Computed values

ZrBaOx glass (Zr:Ba = 79:21) by r2SCAN+rVV10 (remark: a learned potential made the glass) → Cahill-Pohl minimum thermal conductivity at 300 K 0.91 W/(m K), Cahill-Pohl minimum thermal conductivity at high temperature 1.0 W/(m K), longitudinal speed of sound 5.28 km/s, transverse speed of sound 2.78 km/s
Si0.878N0.122:H glass (10 at.% H, ρ = 2.283 g/cm³) by r2SCAN+rVV10 (remark: a learned potential made the glass) → Cahill-Pohl minimum thermal conductivity at 300 K 1.1 W/(m K), Cahill-Pohl minimum thermal conductivity at high temperature 1.4 W/(m K), longitudinal speed of sound 7.65 km/s, transverse speed of sound 4.42 km/s
amorphous C46Si46H8 at 2.660 g/cm³ by r2SCAN+rVV10 (remark: a learned potential made the glass) → Cahill-Pohl minimum thermal conductivity at 300 K 1.6 W/(m K), Cahill-Pohl minimum thermal conductivity at high temperature 2.5 W/(m K), longitudinal speed of sound 10.0 km/s, transverse speed of sound 6.44 km/s
amorphous Si69Al17Ca14 oxynitride with 25% N by r2SCAN+rVV10 (remark: a learned potential made the glass) → Cahill-Pohl minimum thermal conductivity at 300 K 1.2 W/(m K), Cahill-Pohl minimum thermal conductivity at high temperature 1.5 W/(m K), longitudinal speed of sound 7.12 km/s, transverse speed of sound 4.08 km/s
AlSiBaOx glass (Al:Si:Ba = 47:35:18) by r2SCAN+rVV10 (remark: a learned potential made the glass) → Cahill-Pohl minimum thermal conductivity at 300 K 0.94 W/(m K), Cahill-Pohl minimum thermal conductivity at high temperature 1.1 W/(m K), longitudinal speed of sound 5.34 km/s, transverse speed of sound 2.98 km/s
amorphous Si54Na30Zr16 oxide by r2SCAN+rVV10 (remark: a learned potential made the glass) → Cahill-Pohl minimum thermal conductivity at 300 K 0.92 W/(m K), Cahill-Pohl minimum thermal conductivity at high temperature 1.0 W/(m K), longitudinal speed of sound 4.99 km/s, transverse speed of sound 2.88 km/s
Si0.685B0.137N0.178:H glass (27 at.% H, ρ = 1.971 g/cm³) by r2SCAN+rVV10 (remark: a learned potential made the glass) → Cahill-Pohl minimum thermal conductivity at 300 K 1.1 W/(m K), Cahill-Pohl minimum thermal conductivity at high temperature 1.4 W/(m K), longitudinal speed of sound 6.77 km/s, transverse speed of sound 3.98 km/s
LaSiAlOx glass (La:Si:Al = 59:30:11) by r2SCAN+rVV10 (remark: a learned potential made the glass) → Cahill-Pohl minimum thermal conductivity at 300 K 0.81 W/(m K), Cahill-Pohl minimum thermal conductivity at high temperature 0.89 W/(m K), longitudinal speed of sound 4.80 km/s, transverse speed of sound 2.47 km/s
Si0.582N0.418:H glass (21 at.% H, ρ = 2.543 g/cm³) by r2SCAN+rVV10 (remark: a learned potential made the glass) → Cahill-Pohl minimum thermal conductivity at 300 K 1.4 W/(m K), Cahill-Pohl minimum thermal conductivity at high temperature 2.0 W/(m K), longitudinal speed of sound 8.46 km/s, transverse speed of sound 4.86 km/s
SiCaOx glass (Si:Ca = 70:30) by r2SCAN+rVV10 (remark: a learned potential made the glass) → Cahill-Pohl minimum thermal conductivity at 300 K 0.99 W/(m K), Cahill-Pohl minimum thermal conductivity at high temperature 1.1 W/(m K), longitudinal speed of sound 5.44 km/s, transverse speed of sound 3.18 km/s
B0.385C0.615:H glass (9 at.% H, ρ = 2.450 g/cm³) by r2SCAN+rVV10 (remark: a learned potential made the glass) → Cahill-Pohl minimum thermal conductivity at 300 K 1.9 W/(m K), Cahill-Pohl minimum thermal conductivity at high temperature 4.2 W/(m K), longitudinal speed of sound 13.0 km/s, transverse speed of sound 7.63 km/s
InGaSiOx glass (In:Ga:Si = 71:19:10) by r2SCAN+rVV10 (remark: a learned potential made the glass) → Cahill-Pohl minimum thermal conductivity at 300 K 0.93 W/(m K), Cahill-Pohl minimum thermal conductivity at high temperature 1.0 W/(m K), longitudinal speed of sound 5.07 km/s, transverse speed of sound 2.56 km/s